Computed values

With DFT (r2SCAN), we obtain for CuGa₃P₂Se₂ (space group P4̄m2, #115) (temperature: 600, carriers: holes, doping: 19) a hole mobility μh at 600 K along the second-highest-mobility axis (AMSET) of 24 cm2/V·s, a relative contribution of polar optical phonons to hole scattering in the pure crystal at 600 K of 91 %, a polar optical phonon scattering rate of holes in the pure crystal at 600 K of 85.1 per ps, a μp from AMSET at 600 K and 10¹⁹ holes/cm³ of 14 cm2/V·s, an AMSET electrical conductivity at 600 K for a hole concentration of 10¹⁹ cm⁻³ of 22 S/cm and a maximum p-type power factor along the best axis at 600 K from AMSET of 38.6 μW/(cm K²).